DFT results

- Ag6W3O8(TeO3)4 [C2/c, #15], hydrogen interstitial (H_i): DFT-HSE06 transition level ε(+/-) measured from the VBM 2.88 eV, transition level ε(+/-) measured down from the CBM 1.01 eV
- ScGa3N4 [Cm, #8], vacancy on the nitrogen sublattice (VN), site 2a at 0.06 0 0.71: DD-RSH-CAM (remark: further charges may be stable) acceptor ionization energy (0/-) 3.62 eV, transition level ε(0/-) measured down from the CBM 0.13 eV
- w-AlN, complex formed by lithium substituting for aluminum and oxygen substituting for nitrogen (LiAl–ON): DFT-HSE06 transition level ε(+/0) measured from the VBM 0.53 eV, donor ionization energy (+/0) 5.07 eV, acceptor ionization energy (0/-) 1.23 eV, transition level ε(0/-) measured down from the CBM 4.36 eV
- TeSeO4 [Cc, #9], niobium substituting for tellurium (NbTe): DFT-HSE06 (remark: further charges may be stable) transition level ε(+/3-) measured from the VBM 2.74 eV, transition level ε(+/3-) measured down from the CBM 1.45 eV
- Rb2Ag4S3 [C2/m, #12], hydrogen interstitial (H_i): r2SCAN with HSE06 band edges transition level ε(+/-) measured from the VBM 0.78 eV, transition level ε(+/-) measured down from the CBM 0.15 eV
- Sc6TeO12 [R-3, #148], nitrogen substituting for oxygen (NO), site 18f at 0.03 0.19 0.88: r2SCAN with HSE06 band edges (remark: further charges may be stable) transition level ε(2+/0) measured from the VBM 1.82 eV, transition level ε(2+/0) measured down from the CBM 3.58 eV, acceptor ionization energy (0/-) 2.10 eV, transition level ε(0/-) measured down from the CBM 3.30 eV
- monoclinic ZrO2 [P21/c, #14], complex formed by lanthanum substituting for zirconium and nitrogen substituting for oxygen (LaZr–NO): PBE0 (remark: the host may rearrange around La_Zr–N_O(+5); La_Zr–N_O(+5) may not be converged; the host may rearrange around La_Zr–N_O(+4)) transition level ε(5+/4+) measured from the VBM 1.19 eV
- C12H12CaN2O8 [P21/c], C vacancy, site 4e at 0.28 0.58 0.06: DFT-HSE06 transition level ε(+/0) measured from the VBM 0.21 eV, donor ionization energy (+/0) 3.67 eV, acceptor ionization energy (0/-) 2.62 eV, transition level ε(0/-) measured down from the CBM 1.27 eV
- MgCd7O8 [P3m1], Pr on Cd's site, site 3d at 0.5 0.5 0.99: DFT-HSE06 (remark: 4f levels left out) transition level ε(+/0) measured from the VBM 1.44 eV, donor ionization energy (+/0) 0.02 eV
- AgHg2BS4 [Pmn21], Hg on Ag's site: DFT-HSE06 transition level ε(+/0) measured from the VBM 1.64 eV, donor ionization energy (+/0) 0.00 eV
- BaPbF6 [R-3, #148], vacancy on the fluorine sublattice (VF): r2SCAN with HSE06 band edges transition level ε(+/0) measured from the VBM 3.75 eV, donor ionization energy (+/0) 1.62 eV, acceptor ionization energy (0/-) 3.97 eV, transition level ε(0/-) measured down from the CBM 1.39 eV
- ferroelectric orthorhombic HfO2, complex formed by magnesium substituting for hafnium and tantalum substituting for hafnium (MgHf–TaHf): PBE0 transition level ε(-/2-) measured from the VBM 5.40 eV